DFT results

Formula, Space group, Method, Remark, Result
orthorhombic Ho₃Cr₃Ga, Cmcm, DFT (PBE), -, unit cell volume 599.8 Å³; number of atoms in the cell 28
33R-SiC, -, Vashishta (force field), -, unit cell volume (hexagonal axes) 680.4 Å³; number of formula units Z 33; volume per atom 10.31 Å³
tetragonal Mg₅Al₁₅O₃, P4/mmm, r2SCAN meta-GGA, -, unit cell volume (Z = 1) 343.8 Å³; volume per atom 14.95 Å³
orthorhombic Ba₂GeH₄, Fmm2, HSE06 hybrid DFT, -, unit cell volume (28 atoms) 537.9 Å³
monoclinic Sr₂TlGa₃P₄, Cm, DFT (PBEsol), doubtful: it relaxed to a cell whose proportions differ from the given one's by over 8%, unit cell volume 462.2 Å³; number of atoms in the cell 20
tetragonal Cs₂NaLaCl₆, P4/mmm, DFT (PBEsol), -, unit cell volume (10 atoms) 327.8 Å³; volume per atom 32.78 Å³
tetragonal Pb₂SnHfO₆, P4mm, MACE-MPA-0 (machine-learned potential), -, unit cell volume 144.2 Å³; number of formula units Z 1; volume per atom 14.42 Å³
trigonal ordered Si₀.₅Ge₀.₂₅Sn₀.₂₅, P3m1, DFT (PBE), -, unit cell volume 196.1 Å³; number of atoms in the cell 8
trigonal SrGaSnH, P3m1, DFT (PBEsol), -, unit cell volume (4 atoms) 85.13 Å³
orthorhombic Li₂GeTe₃, Imm2, HSE06 hybrid DFT, -, unit cell volume 361.6 Å³; number of formula units Z 2; volume per atom 30.14 Å³
Ba2PtI, P21/m, PET-MAD-S 1.6 (machine-learned potential), -, unit cell volume 293.4 Å³; number of formula units Z 2
monoclinic RbSnCl₃, P2₁/m, MACE-MPA-0+D3(BJ) (machine-learned potential), -, unit cell volume 326.1 Å³; number of formula units Z 2